DFT results

## Ga2CuAsTe2(100) surface (I-4m2), 6.2 Å slab
MS0 results
remark: doubtful: it includes the strain energy of another functional's geometry
specific surface energy: 0.52 J m⁻²

## Bi3SbO8 (P-1), (110) surface
r²SCAN results
specific surface energy: 0.72 J m⁻²

## titanium vanadium nitride Ti4VN4 (I4/m), (001) slab, 4.2 Å slab
SevenNet-l3i5 (machine-learned potential) results
specific surface energy: 1.56 J m⁻²

## ThMgC (P4/nmm), (110) surface
r²SCAN results
specific surface energy: 0.86 J m⁻²

## Zn4SeS3 (R3m), (11-23) surface
r²SCAN results
specific surface energy: 0.67 J m⁻²

## potassium lithium lutetium oxide KLiLu2O4 (R3m), (0001) slab
r²SCAN results
remark: may be polar
specific surface energy: 0.81 J m⁻²

## calcium tungsten oxide CaWO4 (I4_1/a), (101) slab, outermost layer O, subsurface O, W and O
r²SCAN results
specific surface energy: 0.87 J m⁻²

## Nb2FeB2 (P4/mbm), (310) surface
r²SCAN results
specific surface energy: 3.23 J m⁻²

## TaNS(111) surface (P2_13)
r²SCAN results
remark: may be polar
specific surface energy: 1.17 J m⁻²

## tantalum niobium vanadium carbide TaNb2VC2 (P3m1), (11-20) slab, 9.2 Å slab
PBEsol results
specific surface energy: 3.39 J m⁻²

## intermetallic RuSn2(100) surface (I4/mcm), 6.4 Å slab
r²SCAN+SOC results
specific surface energy: 0.92 J m⁻²

## Au2Sn (I4/mmm), (001) surface, 12.7 Å film
r²SCAN results
specific surface energy: 0.97 J m⁻²

## intermetallic Mg4Ag3Sn(11-20) surface (R-3m), 11.8 Å slab
HSEsol results
remark: doubtful: it includes the strain energy of another functional's geometry
specific surface energy: 0.80 J m⁻²

## Fe3C-type Pt3Si(110) surface
r²SCAN results
specific surface energy: 1.62 J m⁻²

## KPtBi2 (R3m), (01-18) surface
r²SCAN results
specific surface energy: 0.41 J m⁻²

## intermetallic Ca5Ag4Zn(101) surface (P4/mmm), 14.3 Å slab
r²SCAN results
specific surface energy: 0.84 J m⁻²

## antifluorite Li2S(331) surface
r²SCAN+rVV10 results
specific surface energy: 0.62 J m⁻²

## CoSnTeO6 (P-31c), (2-1-14) surface, ending in half a plane of O over half a plane of O and O
r²SCAN+U results
specific surface energy: 1.18 J m⁻²

## LaRhO3 (Pnma), (010) surface, ending in half a plane of Rh over O
r²SCAN results
specific surface energy: 2.08 J m⁻²

## SrReO4 (Pbcn), (001) surface
r²SCAN results
remark: perhaps lowered by a distortion
specific surface energy: 0.57 J m⁻²

## intermetallic ScNiBe2(01-12) surface (R-3m), spin polarisation off
r²SCAN results
specific surface energy: 1.85 J m⁻²

## Hf2CuGe2 (C2/m), (010) surface, 3.8 Å film
r²SCAN results
specific surface energy: 1.82 J m⁻²

## chromium selenide Cr5Se8 (C2/m), (100) slab, outermost layer half a plane of Cr, subsurface Se
r²SCAN results
specific surface energy: 0.58 J m⁻²

## Ag2Se (Pnma), (001) surface
r²SCAN+rVV10 results
remark: perhaps lowered by a distortion
specific surface energy: 0.58 J m⁻²